DFT results

Compound & Symmetry & Theory & Remark & Result \\
\hline
NiAg₃F₆ & No. 14 & HSE06 & - & sizes of the largest moments within atomic spheres (Ni) 1.71 μB; sizes of the largest moments within atomic spheres (Ag) 0.59 μB \\
V₂Ho₅O₁₂ & No. 2 & HSE06 & 4f moments left out & sizes of the largest moments within atomic spheres (V) 0.40 μB \\
IrKCl₆ & No. 15 & HSE06 & - & sizes of the largest moments within atomic spheres (Ir) 0.99 μB; sizes of the largest moments within atomic spheres (Cl) 0.13 μB \\
Ba₇AgB₆O₁₈ & No. 2 & HSE06 & - & sizes of the largest moments within atomic spheres (O) 0.19 μB \\